DFT results

ScSbS<sub>3</sub> (Pnma)
functional: r²SCAN
cell volume V: 473.8 Å³
number of formula units Z: 4

Al<sub>2</sub>PSb (P3m1)
functional: GGA-PBEsol
cell volume V: 97.90 Å³
number of formula units Z: 1
volume per atom: 24.47 Å³

Sr3NbSn2O9 (P-3m1)
functional: MACE-MPA-0 (machine-learned potential)
unit cell volume: 208.6 Å³
number of atoms in the cell: 15
volume per atom: 13.91 Å³

HfMn<sub>2</sub>Ga<sub>4</sub> (I4/mmm)
functional: r²SCAN
unit cell volume: 214.5 Å³
number of formula units Z: 2

CaZr<sub>2</sub>Ir<sub>2</sub> (Fmmm)
functional: HSE
conventional cell volume: 446.3 Å³
number of atoms in the cell: 20

simple cubic Sb
functional: r²SCAN
unit cell volume (1 atom): 29.42 Å³

CaBePH (P3m1)
functional: r²SCAN
volume of the unit cell: 54.16 Å³
number of atoms in the cell: 4

Cd<sub>4</sub>Se<sub>3</sub>S (P-43m)
functional: PET-OMat-S (machine-learned potential)
unit cell volume: 231.4 Å³
number of formula units Z: 1